First-principles data

Compound	Space group	System	Functional	Result
H$_{8}$Lu$_{3}$Ti	Pm$\bar{3}$m	-	PBEsol	aggregate shear-wave velocity V$_{S}$ 2.810 km s⁻¹; θ$_{D}$^el 441.1 K
LiCuP2O6	C2/c	-	HSE06	calculated E$_{gap}$ 4.23 eV
D019 Ti3Sn	P63/mmc	-	r2SCAN	V/N 17.8 Å3/atom
KS$_{2}$Y	R$\bar{3}$m	-	r2SCAN+rVV10	frequency of the lowest-lying optic mode at the zone centre 112 cm-1; maximum zone-center phonon frequency with LO-TO splitting 323 cm-1
Br$_{2}$O$_{2}$W	Fmm2	-	HSE06	calculated E$_{gap}$ 2.49 eV
CsPt$_{2}$	Fd$\bar{3}$m	-	PBE	formation energy per atom 0.12 eV per atom
ordered NiGe$_{0.5}$Si$_{0.5}$(110) surface	Pmm2	film thickness 9.0 Å	PBEsol	average nearest-neighbor distance ⟨d$_{NN}$⟩ 2.317 angstrom; film thickness (nucleus to nucleus) 7.099 angstrom; shortest interatomic contact 2.264 angstrom
AlLaN$_{2}$	I$\bar{4}$2d	-	r2SCAN	formation energy per atom -1.43 eV per atom
NaTh2Se6	Pmm2	-	r2SCAN+rVV10	planar-surface α$_{s}$ 63 %; plasmonic quality factor −ε$_{1}$/ε$_{2}$ at 633 nm 0.00; R(633 nm) 36 %; 633 nm reflectivity contrast between light polarizations 44 points
Al$_{3}$As$_{4}$Ga$_{3}$P$_{2}$	Cm	-	WC	electron band mass 0.13 m₀
GePtSr	Pnma	-	r2SCAN	formation energy per atom -0.85 eV per atom
NTaW	P4/nmm	-	PBEsol	volumetric mass density 17.06 g/cc; average nearest-neighbor distance ⟨d$_{NN}$⟩ 2.176 angstrom; a 3.073 angstrom; unit-cell parameter c 7.805 angstrom; average distance from the W site to its first coordination shell 2.166 angstrom
GaAlN2	Cm	(010) surface, 6.3 Å film	HSE06@PBE	calculated E$_{gap}$ 3.60 eV
ReSeS	F-43m	-	r2SCAN+rVV10	conduction-band density of states effective mass 0.97 m₀; electron effective mass in the lightest direction 0.46 m₀; m*$_{e}$ along the heaviest axis 0.46 m₀; energy separation to the next conduction band at the CBM 0.58 eV; hole DOS mass 1.23 m₀; effective hole mass m$_{h}$* along the direction of smallest mass 0.61 m₀
ordered Na$_{0.5}$Li$_{0.5}$As	P2$_{1}$/c	-	r2SCAN with independent particles and HSE06's gap	maximum theoretical power conversion efficiency (PCE) of a solar absorber layer 100 nm thick 17.7 %
Li13Co6FeO20	Cm	-	r2SCAN+U	volumetric mass density 4.28 g/cc
S$_{6}$SnTa$_{2}$W	P6$_{3}$22	-	r2SCAN+rVV10	volumetric mass density 7.00 g/cc; energy relative to the most stable decomposition products 13 meV atom⁻¹; atomisation energy per atom 5.73 eV per atom
K	Im$\bar{3}$m	-	LDA	density of electronic states g(E) within roughly 0.4 eV on either side of the Fermi level 0.727 states/eV per atom
NaO$_{6}$ScSi$_{2}$	Pbcn	-	DD-r2SCANH	difference between the lowest direct and fundamental band gaps (E$_{dir}$ − E$_{g}$) in DD-r2SCANH 0.15 eV
LiOsRh2	Imm2	-	PBE	bulk modulus B$_{0}$ 198 GPa
AlBP$_{2}$	P$\bar{4}$m2	-2% uniaxial strain parallel to [100]	PBEsol	arithmetic mean of the Voigt and Reuss shear moduli 75.14 GPa; Hill Young's modulus E$_{H}$ 186.8 GPa; elastic strain energy 4.280 meV atom⁻¹; σ (uniaxial, tension positive) -4.276 GPa; Poisson's ratio (Hill) 0.243
PbPd$_{2}$Y$_{5}$	I4/mcm	$\mathrm{H_{i}}$	r2SCAN	H binding energy (one added atom) 1.22 eV; change in cell volume induced by one extra hydrogen atom -0.1 Å^3; M$_{tot}$(host cell + one H atom) − M$_{tot}$(host cell) 0.00 μ_B
AgLaPb	P6$_{3}$mc	-	r2SCAN	volumetric mass density 9.10 g/cc; energy relative to the most stable decomposition products -63 meV atom⁻¹; atomisation energy per atom 3.82 eV per atom; D(E$_{F}$) 0.07 per eV per atom
Cs2BiInF6	Fm-3m	-	r2SCAN	V/N 22.8 Å3/atom